Calculated properties

hexagonal Ga3NiRh2Zr3 in P-62m, No. 189 | BEEF-vdW | energy of formation: -0.76 eV per atom
La2ZrSe5 in Pnma | r2SCAN+rVV10 | electrons per atom (filled shells, La 5d): 1.8 | electrons per atom (filled shells, La 4f): 0.2 | band centre from the valence band top (filled shells, La 4f): -1.85 eV | electrons per atom (filled shells, Zr 4d): 2.6 | electrons per atom (filled shells, Se 4p): 4.6 | band centre from the valence band top (filled shells, Se 4p): -2.63 eV
ZrRh2In2 in P-3m1 | DFT-r2SCAN | mean Bader basin volume (Zr): 14.5 Å³ | mean Bader basin volume (Rh): 21.3 Å³ | mean Bader basin volume (In): 20.1 Å³
monoclinic IrAuS4 in P2/m, No. 10 | DFT-r2SCAN | r2SCAN gap without the coupling: 0.62 eV
orthorhombic ScSbTe3 in Pnma, No. 62 | r2SCAN+rVV10 | calculated least direct gap: 0.89 eV | calculated band gap with spin-orbit coupling: 0.70 eV
orthorhombic Rh4NiCa2B4 in Fmmm, No. 69 | DFT-r2SCAN | unscreened plasma energy of free electrons: 2.13 eV | least unscreened plasma energy over polarisations: 2.03 eV | lowest plasmon: 12.93 eV | plasmonic quality −ε1/ε2 at 633 nm: 0.10 | sunlight absorbed by an opaque piece: 47 % | daylight through a 10 nm film: 26 %
tetragonal Co2CaB2N in I4/mmm, No. 139 | r2SCAN + spin-orbit coupling | orbital moments (spins along c, Co): 0.033 μB | orbital moments (spins along a, Co): 0.048 μB
trigonal ScCuS2 in P3m1, No. 156, nitrogen atom occupying a sulfur lattice site (NS), Wyck. 1a, frac. coords. 0 0 0.62, most defect-favoring growth limit | r2SCAN with HSE06 band edges | formation energy with Fermi level at valence band top (charge 0): 2.26 eV | formation energy with Fermi level at valence band top (charge -1): 2.29 eV
monoclinic AlInPSb in P21/m, No. 11, neutral indium antisite on the aluminum site (InAl), vs. pure elements, 32 atoms/cell | DFT (LDA) (remark: doubtful: it includes the strain energy of another functional's geometry) | defect formation energy: 0.71 eV
orthorhombic Cd4Se3S in Pmn21, No. 31, selenium antisite on the cadmium site (SeCd), Wyck. 2a, frac. coords. 0 0.83 0.48, most defect-favoring growth limit | r2SCAN+rVV10 with HSE06 band edges (remark: further charges may be stable) | formation energy with Fermi level at valence band top (charge +2): 0.78 eV | formation energy with Fermi level at valence band top (charge +1): 0.97 eV | formation energy with Fermi level at valence band top (charge 0): 1.51 eV | formation energy with Fermi level at valence band top (charge -1): 3.16 eV | formation energy with Fermi level at valence band top (charge -2): 4.69 eV
rhombohedral NpCd3O6 in R-3, No. 148 | r2SCAN+U | field gradient Vzz (Cd): 4.91 ×10²¹ V/m² | field gradient's asymmetry (Cd): 0.99
orthorhombic NiMgGeO4 in Imma, No. 74 | r2SCAN+U shifted to the HSE06 gap | onset of direct absorption at 1 per μm: 5.08 eV | calculated onset above band gap: 0.91 eV | onset of direct absorption at 10 per μm: 5.34 eV | direct absorption at 589 nm: 0.00 per μm | efficiency of an ideal solar cell 0.5 μm thick by direct absorption: 0.0 %
tetragonal InRh4Y5 in P4/mmm, No. 123 | DFT-r2SCAN | field gradient Vzz (In): -9.66 ×10²¹ V/m² | field gradient's asymmetry (In): 0.00 | quadrupole coupling size (In): 180 MHz | highest NQR line (In): 30.1 MHz
trigonal IrBaNaF6 in P312, No. 149 | DFT-r2SCAN | electrons per atom (filled shells, Ba 5p): 5.9 | band centre from the valence band top (filled shells, Ba 5p): -11.89 eV | electrons per atom (filled shells, Ir 5d): 7.0 | band centre from the valence band top (filled shells, Ir 5d): -1.73 eV | electrons per atom (filled shells, F 2p): 5.7 | band centre from the valence band top (filled shells, F 2p): -4.92 eV
tetragonal Ir3MgY2Ge4 in P-4m2, No. 115 | DFT-r2SCAN | plasma frequency: 4.24 eV | rms Fermi velocity: 5.35 ×10⁵ m/s | resistivity times mean free path: 15.3 ×10⁻¹⁶ Ω m² | lowest plasma frequency: 2.49 eV | highest plasma frequency: 4.89 eV | resistivity times mean free path along best axis: 11.7 ×10⁻¹⁶ Ω m²
orthorhombic Dy2LiRbO4 in Cmcm, No. 63 | DFT-r2SCAN (remark: 4f levels left out) | energy above hull: 0.0 meV/atom | density: 6.88 g/cm³